First-principles data

crystal	space group	method	result
Zn2CaRb2O4	#12	r2SCAN	first-neighbor distance r(Zn–O) 1.90 angstrom; first-neighbor distance r(Ca–O) 2.35 angstrom; first-neighbor distance r(Rb–O) 2.99 angstrom
NiZnLa2O6	#148	r2SCAN+U	first-neighbor distance r(Ni–O) 1.88 angstrom; first-neighbor distance r(Zn–O) 2.03 angstrom; first-neighbor distance r(La–O) 2.44 angstrom
C6H11NO2	#2	r2SCAN+rVV10	first-neighbor distance r(H–N) 1.04 angstrom; first-neighbor distance r(C–H) 1.09 angstrom; first-neighbor distance r(C–O) 1.26 angstrom